r²SCAN predicts that the lanthanum iridium phosphide LaIr2P2 (I4/mmm, no. 139) has a CIELAB lightness L* of 74, an a* of 0.00, a CIELAB b* of 9 and a C* of 9.
r²SCAN gives TiCuSn (I4/mmm) a CIELAB lightness L* of 75, an a* of 2, a CIELAB b* of 8 and a C* of 8.
r²SCAN gives LaYRh6B4 (Pmmm) a CIELAB lightness L* of 76, an a* of 3, a CIELAB b* of 6 and a C* of 7.
r²SCAN predicts that intermetallic CaMg7 (Fm-3m, no. 225) has a CIELAB lightness L* of 95, an a* of 0.00, a CIELAB b* of 4 and a C* of 4.
r²SCAN predicts that Y3Mg3CuZnAl (P-6) has a CIELAB lightness L* of 85, an a* of -1, a CIELAB b* of 9 and a C* of 9.
r²SCAN predicts that intermetallic MgZrIr2 (P4/mmm, no. 123) has a CIELAB lightness L* of 79, an a* of 1, a CIELAB b* of 11 and a C* of 11.
r²SCAN gives ScPdPtSn (F-43m) a CIELAB lightness L* of 74, an a* of 9, a CIELAB b* of 15 and a C* of 18.
r²SCAN predicts that MgInSn2 (P4/mmm) has a CIELAB lightness L* of 93, an a* of 1, a CIELAB b* of -1 and a C* of 1.